DFT results

formula  space group  functional  result
monoclinic CuPt₂ScO₆  Pm, monoclinic  DFT-r2SCAN  ΔHf -1.44 eV atom⁻¹
orthorhombic Er₁₅Ga₂Si₁₄  Imm2, orthorhombic  r²SCAN+rVV10  shear modulus G 72 GPa; Young's modulus 174 GPa